DFT results

At the GGA-PBEsol level, LuF3 [P-3m1] (remark: doubtful) shows a cell volume V of 52.78 Å³, a number of formula units Z of 1 and a volume per atom of 13.20 Å³.
According to r2SCAN+rVV10, AlBN2 [C2/m] has a cell volume V of 174.5 Å³ and a number of formula units Z of 4.
According to r²SCAN, Ni5Pd4 [I4/mmm] has a cell volume V of 227.7 Å³, a number of atoms in the cell of 18 and a volume per atom of 12.65 Å³.
According to PET-MAD-S 1.6 (machine-learned potential), ZnTe [F-43m] has a cell volume V (8 atoms) of 228.1 Å³.
At the GGA-PBEsol level, Al2BiPd2Rh [P4/nmm] shows a cell volume V (12 atoms) of 202.0 Å³.
According to GGA-PBEsol, CoRu2W [P4/mmm] has a cell volume V (Z = 1) of 52.20 Å³.
According to r²SCAN, HgMgSeTe [P3m1] has a cell volume V of 124.0 Å³ and a number of formula units Z of 1.
According to HSE06, Ag5Au2In5O48S12 [P2/m] has a cell volume V (72 atoms) of 1089 Å³.
At the r2SCAN+rVV10 level, Rb2LaYS4 [P2/m] shows a cell volume V of 229.4 Å³ and a number of atoms in the cell of 8.
According to LDA, Ga4GePb4S12 [P-421c] has a cell volume V of 926.5 Å³ and a number of atoms in the cell of 42.
According to GGA-PBE, Ho2Co5B4 [C2/m] has a cell volume V (22 atoms) of 255.2 Å³ and a volume per atom of 11.60 Å³.
At the r2SCAN+U level, MgMn2O12Sb4 [P1] shows a cell volume V (Z = 1) of 249.5 Å³ and a volume per atom of 13.13 Å³.
According to LDA, Pt5AlGe [P4/mmm] has a cell volume V (7 atoms) of 106.0 Å³.
According to PET-OMAD-S+D3(BJ) (machine-learned potential), PbSnI6 [R3] has a cell volume V (hexagonal axes) of 880.7 Å³ and a number of formula units Z of 3.
According to PET-OMat-S (machine-learned potential), NiSi [Fm-3m] has a cell volume V of 106.7 Å³, a number of formula units Z of 4 and a volume per atom of 13.34 Å³.
At the PBE+D3(BJ) level, Sb8SeS11 [Pm] shows a cell volume V (20 atoms) of 473.1 Å³.
According to HSE06, O4PW [Amm2] has a cell volume V (Z = 2) of 185.9 Å³.
At the GGA-PBEsol level, LiPbPd2 [Fm-3m] shows a cell volume V of 259.9 Å³ and a number of atoms in the cell of 16.
According to r²SCAN, K10Co4O9 [P1] has a cell volume V (Z = 1) of 434.9 Å³ and a volume per atom of 18.91 Å³.
According to r²SCAN, C3Ge3Mn2V4 [C2/c] has a cell volume V of 566.9 Å³, a number of formula units Z of 4 and a volume per atom of 11.81 Å³.
At the optB86b-vdW level, Mo3Ta5 [Pmm2] shows a cell volume V (8 atoms) of 135.3 Å³.
At the r²SCAN level, calcite-type AlBO3 shows a cell volume V (hexagonal axes, Z = 6) of 237.3 Å³.
According to r²SCAN, Nb3S5 [P1] has a cell volume V of 589.4 Å³ and a number of atoms in the cell of 32.
At the HSE06 level, AlCrMoV3 [I4/mmm] shows a cell volume V of 322.3 Å³ and a number of atoms in the cell of 24.
According to r2SCAN+rVV10, LaWO5 [P-1] has a cell volume V of 353.6 Å³ and a number of atoms in the cell of 28.
According to SCAN, Hf2LuZr [Pmm2] has a cell volume V (4 atoms) of 92.64 Å³.
According to r²SCAN, Co2Ga3Hf3 [Cmcm] has a cell volume V of 516.8 Å³ and a number of formula units Z of 4.
At the r²SCAN level, Ba15GdMnO40Sc15 [P1] shows a cell volume V of 1115 Å³ and a number of formula units Z of 1.
At the r²SCAN level, Ag2Te2O7 [Imma] shows a cell volume V of 565.8 Å³ and a number of formula units Z of 4.
According to PBE+U, LiNbO3-type MgTiO3 [R3c] has a cell volume V (hexagonal axes, Z = 6) of 320.3 Å³.
According to r²SCAN, Cr2IrN [R3m] has a cell volume V (hexagonal axes) of 133.6 Å³ and a number of formula units Z of 3.
At the LDA level, Al3GaP3Sb [Cm] shows a cell volume V (16 atoms) of 349.3 Å³.